We ran r²SCAN on Cr23C6 in Fm-3m and found that its formation energy is 0.09 eV per atom. As measured, it has a formation enthalpy of -87.2 kcal/mol (298 K).
We ran r2SCAN+rVV10 on TiMn2Si in Fm-3m (remark: doubtful: it includes the strain energy of another functional's geometry) and found that its formation energy is -0.45 eV per atom.
We ran r²SCAN on Sr4RhO6 in R-3c and found that its formation energy is -2.51 eV per atom.
We ran r²SCAN on Sr3UN4 in Fmm2 and found that its formation energy is -1.26 eV per atom.
We ran r²SCAN on ZrO2 in Pbcn and found that its formation energy is -3.70 eV per atom. In experiments on ZrO2 (phase not stated), the formation enthalpy is -1100.6 kJ/mol (298 K).
We ran HSE06+D3 on Sr2SnS3 in P-3m1 and found that its formation energy is -1.77 eV per atom.
We ran r²SCAN on TaCoB2 in Cmcm and found that its formation energy is -0.60 eV per atom.
We ran r²SCAN on CaPt2Zn3 in P6/mmm and found that its formation energy is -0.70 eV per atom.
We ran r²SCAN on Sc3Zr5 in Cmmm and found that its formation energy is 0.06 eV per atom.
When C22H17P in P21 is calculated with r2SCAN+rVV10, the formation energy is 0.04 eV per atom.
We ran LDA on Co4Pt2Cu3Ni3 in Pmm2 (1 + 1 superlattice) (remark: doubtful: it includes the strain energy of another functional's geometry) and found that its formation energy is 0.08 eV per atom.
We ran r2SCAN+rVV10 on Dy6NiCl10 in P-1 and found that its formation energy is -2.23 eV per atom.
When FeAuTe2 in I-42d is calculated with r2SCAN+rVV10, the formation energy is 0.03 eV per atom.
When V2TaC2 in C2/c is calculated with r2SCAN+D3(BJ)-ATM, the formation energy is -0.62 eV per atom.
We ran r²SCAN on ordered Mg0.4Cd0.2Zn0.4S in I-4m2 and found that its formation energy is -1.20 eV per atom.
We ran r2SCAN+U+rVV10 on KTl3V2Cl9 in C2/m and found that its formation energy is -1.46 eV per atom.
When Y3As2P in Fddd is calculated with r²SCAN, the formation energy is -1.83 eV per atom.
When YSc2PdO in P4/mmm is calculated with r²SCAN, the formation energy is -1.58 eV per atom.
When Pd3Pb2As in Cmc21 is calculated with r²SCAN, the formation energy is -0.36 eV per atom.
We ran GGA-PBEsol on Ti2TaCu in I4/mmm and found that its formation energy is 0.01 eV per atom.
When MoRh2Al in P4/mmm is calculated with LDA, the formation energy is -0.64 eV per atom.
When Y2HfIr3 in P4/mmm is calculated with r²SCAN, the formation energy is -0.98 eV per atom.
We ran r2SCAN+rVV10 on C15H10N2O2S in Cc and found that its formation energy is -0.10 eV per atom.
We ran LAK on MgYInCu in F-43m and found that its formation energy is -0.28 eV per atom.
When La2MgNi3Sn4 in P-4m2 is calculated with r²SCAN, the formation energy is -0.56 eV per atom.
When Na4AgF5 in Immm is calculated with r²SCAN, the formation energy is -2.58 eV per atom.
When AgGaP2SeS5 in P1 is calculated with LDA (remark: doubtful: it includes the strain energy of another functional's geometry), the formation energy is -0.38 eV per atom.
When CdSnO3 in R-3 (R-3 order with 62% unlike pairs) is calculated with GGA-PBEsol, the formation energy is -1.37 eV per atom.
We ran r2SCAN+rVV10 on Tl2Cu2SnS4 in Ibam and found that its formation energy is -0.41 eV per atom.
When Sc4CuAu3 in Im-3m is calculated with r²SCAN, the formation energy is -0.71 eV per atom.
When AgPtAs in F-43m is calculated with PET-OMat-S (machine-learned potential), the formation energy is 0.02 eV per atom.
We ran WC on NiAgCu2 in I-4m2 and found that its formation energy is 0.13 eV per atom.